First-principles data

When Pb₇Br₂F₁₂ [P6̄] is calculated with DFT-r2SCAN, the theoretical smallest valence-to-conduction band separation at the same k-point is 4.58 eV and the theoretical band gap including spin-orbit coupling is 4.01 eV. When AuZrTe₂ [Amm2] is calculated with r²SCAN+rVV10, the Re(ε) at 633 nm is 3.2 and the imaginary part of the dielectric function at 633 nm is 13. When C₈H₁₄ClNO [P2₁] is calculated with r²SCAN+rVV10, the Pugh's ductility index (B/G) is 2.82, the longitudinal speed of sound is 3.95 km s⁻¹, the shear sound velocity is 1.94 km s⁻¹, the average elastic wave velocity vm is 2.18 km s⁻¹, the characteristic Debye temperature Θ is 312 K and the minimum lattice thermal conductivity is 1.0 W/(m K). We ran DFT-r2SCAN on RaYbAgS₃ [C2/m] and found that its Ag 4d electron count per atom (filled states) is 9.8, its Ag 4d-band center vs. EF (occupied states) is -3.26 eV, its Yb 5d electron count per atom (filled states) is 1.9, its Yb 4f electron count per atom (filled states) is 13.3, its Yb 4f-band center vs. EF (occupied states) is -1.38 eV and its S 3p electron count per atom (filled states) is 5.0. We ran DFT-HSE06 on C on the As site in c-BAs (remark: shallow levels aren't counted) and found that its only stable charge state is -1 e. When double perovskite Cs₂BiCuCl₆ is calculated with r²SCAN+rVV10, the mean Cs Bader volume is 36.4 Å^3, the mean Bi Bader volume is 20.3 Å^3, the mean Cu Bader volume is 11.7 Å^3 and the mean Cl Bader volume is 29.5 Å^3. We ran DFT-r2SCAN on MnCu₅Zn₆ [Immm] and found that its shear modulus is 39.8 GPa, its modulus of elasticity is 108 GPa, its Poisson ratio (ν) is 0.36, its mass density is 8.30 g/cm3, its bulk modulus is 124 GPa and its A^U is 6.0. When SrPb₂P₂ [R3̄m] is calculated with r²SCAN+rVV10, the electric field gradient Vzz at Sr is 0.00 ×10²¹ V/m², the electric field gradient Vzz at Pb is -12.5 ×10²¹ V/m², the EFG asymmetry parameter η at the Pb site is 0.00, the electric field gradient Vzz at P is -2.51 ×10²¹ V/m² and the EFG asymmetry parameter η at the P site is 0.00. We ran r²SCAN+rVV10 on Se2S [P1] and found that its bulk modulus K is 11 GPa. When conduction electrons in BeCdSn₂As₄ [I4̄] is calculated with HSE06 with spin–orbit coupling, the maximum S²σ/τ at 300 K for abs(S) ≥ 100 μV/K is 2.9 ×10¹⁰ W/(m K² s), the maximum S²σ/τ at 600 K for abs(S) ≥ 100 μV/K is 14 ×10¹⁰ W/(m K² s) and the maximum S²σ/τ at 900 K for abs(S) ≥ 100 μV/K is 35 ×10¹⁰ W/(m K² s). When NiV₃S₆ [P1̄] is calculated with DFT-r2SCAN, the density of states at the Fermi energy is 0.42 per eV per atom. We ran r²SCAN with HSE06 band edges on AgAu/a-Al₂O₃ (remark: a learned potential made the glass; doubtful) and found that its Schottky barrier Φp is 4.01 eV. We ran DFT-r2SCAN on Ba₃Al₂Sn₄ [C2/m] and found that its C44 is 23.9 GPa, its C55 is 20.3 GPa, its C66 is 36.0 GPa, its C15 is 2.3 GPa, its C25 is -1.5 GPa and its C35 is -6.3 GPa. We ran r²SCAN shifted to the HSE06 gap on MgGa₂SnO₆ [R3] and found that its refractive index extrapolated to infinite wavelength is 1.89, its electronic dielectric constant is 3.59, its real refractive index (589 nm) is 1.92, its optical anisotropy Δn in the long-wavelength limit is 0.028, its Δn at 589 nm is 0.029 and its Abbe coefficient is 42. We ran r²SCAN+rVV10 on C13H13NO [P-1] and found that its average electron effective mass is 3.20 m_0. When LiPdGa [P6̄2m] is calculated with DFT-r2SCAN, the enthalpy of formation is -0.5 eV per atom. We ran DFT-r2SCAN on Ba6Sr2Pt [Fm-3m] and found that its Ba 5p electron count per atom (filled states) is 6.0, its Ba 5p-band center vs. EF (occupied states) is -14.59 eV, its Pt 5d electron count per atom (filled states) is 9.5 and its Pt 5d-band center vs. EF (occupied states) is -3.25 eV. When C₂₆H₂₀N₂ [C2] is calculated with r²SCAN+rVV10, the mass density is 1.36 g/cm3. We ran r²SCAN+U on CuZnNiO3 [Cm] (remark: the magnetic order is undecided) and found that its highest magnetic moment on any atom is 1.65 μB, its μ_0M_s is 0.20 T and its energetic preference for ferromagnetism over the lowest-lying alternative ordering is -56 meV per magnetic atom. When Ge₂As₂Te₅ [P3̄m1] is calculated with HSE06 with spin–orbit coupling, the thermoelectric power of the undoped crystal parallel to the a axis at 300 K is -117 μV/K, the thermoelectric power of the undoped crystal parallel to the a axis at 600 K is -73 μV/K, the thermoelectric power of the undoped crystal parallel to the a axis at 900 K is -72 μV/K, the intrinsic Seebeck coefficient along the c axis at 300 K is 529 μV/K, the intrinsic Seebeck coefficient along the c axis at 600 K is 248 μV/K and the intrinsic Seebeck coefficient along the c axis at 900 K is 109 μV/K. We ran DFT-r2SCAN on Eu₂Ni₂Si [Immm] and found that its enthalpy of formation is -0.4 eV per atom. We ran DFT-r2SCAN on Pt₂Zn₄GaAl [P6̄m2] and found that its CIE 1976 lightness is 75, its redness (a*) is 3, its b* value is -2 and its C*ab is 4. When the (10-10) surface of Ta2GeC [P63/mmc] is calculated with DFT-r2SCAN, the specific surface energy is 2.0 J m⁻². When HgGa₄As₄Se [R3m] is calculated with PET-OMAD-S+D3(BJ) (machine-learned potential) (remark: without LO-TO splitting), the highest phonon wavenumber at q = 0 (without LO–TO splitting) is 272 cm^-1. When P6322 BaAl2O4(0001) on P-6m2 InSe(0001) is calculated with r²SCAN+rVV10 with HSE06 band edges, the Ev(BaAl₂O₄) - Ev(InSe) is -1.18 eV and the Ec(BaAl₂O₄) - Ec(InSe) is 3.36 eV. When Sc₆P₂S₃ [C2/m] is calculated with DFT-r2SCAN, the unscreened Drude ħω_p is 3.17 eV, the lowest of the three principal unscreened plasma energies is 2.90 eV, the position of the lowest plasmon resonance is 18.43 eV, the −Re(ε)/Im(ε) at a wavelength of 633 nm is 0.55, the fraction of incident sunlight absorbed by an opaque specimen is 48 % and the T_lum (film thickness 10 nm) is 56 %. When LiCN [Pnma] is calculated with DFT-r2SCAN, the me*[100] is 1.1 m_0, the electron effective mass along the c axis is 1.2 m_0 and the electron effective mass along the b axis is 1.8 m_0. When the (112̄0) face of MgLu₂TiO₆ [R3̄] (film thickness 5.4 Å) is calculated with DFT-PBEsol, the E_vac − E_CBM is 2.7 eV. We ran DFT-r2SCAN on MgHf₂Pt₃ [Imma] and found that its CIE 1976 lightness is 73, its redness (a*) is 3, its b* value is 16 and its C*ab is 16. We ran PET-MAD-S 1.6+D3(BJ) (machine-learned potential) on LaHBr₂ [R3m] (using the LaHCl₂ cell parameters) (remark: without LO-TO splitting) and found that its highest phonon wavenumber at q = 0 (without LO–TO splitting) is 1015 cm^-1. When KOsF6 [R-3] is calculated with r²SCAN shifted to the HSE06 gap, the refractive index extrapolated to infinite wavelength is 1.60, the electronic dielectric constant is 2.55, the real refractive index (589 nm) is 1.62, the optical anisotropy Δn in the long-wavelength limit is 0.021, the Δn at 589 nm is 0.021 and the Abbe coefficient is 39. In the lab, SrCrO4 (monoclinic, P21/c) shows a density of 3.84 g/cm³. We ran r²SCAN+U on scheelite-type SrCrO₄ and found that its mass density is 4.08 g/cm3 and its energy relative to the most stable decomposition products is 13 meV/atom.